Computed values

Formula & Space group & Functional & Maximum polar-mode LO frequency ω_LO [1/cm] \\
\hline
NiP2TeO8 & P-1, no. 2 & r²SCAN+U and HSE06 & 1275 \\